Computed values

MnTiO3-I / DFT-PBEsol (remark: not the ground state) / volume of the unit cell (hexagonal axes): 316.5 Å³ / number of formula units Z: 6
rhombohedral LuAgSSe in R-3m, No. 166 / PET-MAD-S 1.6 (machine-learned potential) / conventional cell volume (hexagonal axes, Z = 6): 538.7 Å³
tetragonal AgCuHgSiS4 in I-4, No. 82 / r²SCAN+rVV10 / volume of the conventional unit cell (Z = 2): 326.6 Å³ / volume per atom: 20.41 Å³
Li6Sr5 in Cmmm / DFT-r2SCAN / unit cell volume: 845.9 Å³ / number of atoms in the cell: 22